1. Rh(111) on a VN(001) substrate: r2SCAN+rVV10 work of separation 2.64 J/m², work of adhesion (at most twice the metal's surface energy) 2.64 J/m², contact angle 91 degrees, spacing 2.02 Å
2. ZnFeIrO6 (P-31c): r2SCAN+U bulk over shear modulus 2.41, longitudinal sound speed 5.48 km/s, transverse sound speed 2.83 km/s, mean sound speed 3.17 km/s, Debye temperature 429 K, minimum lattice thermal conductivity 1.3 W/(m K)
3. Sr2Ni2GeN (Immm): r2SCAN with spin–orbit coupling orbital moments (spins along a, Ni) 0.024 μB, orbital moments (spins along a, N) 0.001 μB, orbital moments (spins along b, Ni) 0.028 μB
4. SnNbSe2 (P-6m2): r2SCAN meta-GGA volume 23.8 Å³/atom
5. La4MgMo2O12 (P-1), temperature: 300: HSE06 hybrid DFT share of the heat-carrying phonons' scattering that is by four-phonon collisions at 300 K by the Boltzmann equation in HSE06 17.6 %, free path beyond which half of the heat is carried at 300 K by the Boltzmann equation in HSE06 9.3 nm
6. ScZnSi (Pnma): r2SCAN meta-GGA field gradient Vzz (Sc) -0.88 ×10²¹ V/m², field gradient's asymmetry (Sc) 0.24, quadrupole coupling size (Sc) 4.68 MHz, highest NQR line (Sc) 0.996 MHz, field gradient Vzz (Zn) 2.92 ×10²¹ V/m², field gradient's asymmetry (Zn) 0.17
7. Ba3PrRhO6 (R-3c): r2SCAN meta-GGA electron density of states mass 6.8 m_e, effective density of conduction states at 300 K 4.5e+20 per cm³, distance to the next conduction band 0.05 eV, hole mass 5.6 m_e, hole density of states mass 9.5 m_e, effective density of valence states at 300 K 7.3e+20 per cm³
8. Sr2CuO2Br2 (I4/mmm), at T = 300 K: r2SCAN+rVV10 median speed (heat carriers along the best direction) 2.0 km/s, median lifetime (heat carriers along the best direction) 6.1 ps
9. Au3SbS3 (R3c), point defect Cl(S): r2SCAN with HSE06 band edges unpaired electrons (charge +1) 0.00, unpaired electrons (charge 0) 1, unpaired electrons (charge -1) 0.00
10. Tl3OI (P6_3/mmc): r2SCAN+rVV10 field gradient Vzz (Tl) -22.0 ×10²¹ V/m², field gradient's asymmetry (Tl) 0.94, field gradient Vzz (O) -1.00 ×10²¹ V/m², field gradient's asymmetry (O) 0.00, quadrupole coupling size (O) 0.618 MHz, highest NQR line (O) 0.186 MHz
11. CaYAgCu (F-43m), neutral point defect Ag(Ca), 32-site supercell: HSE06 hybrid DFT density of states within about 0.4 eV of the Fermi level 0.614 states/eV per atom
12. ordered CdSnAs0.5P1.5 (C2), point defect v(As), growth conditions most conducive to defect formation: r2SCAN+rVV10 with HSE06 band edges (remark: further charges may be stable) formation energy with Fermi level in mid gap 1.37 eV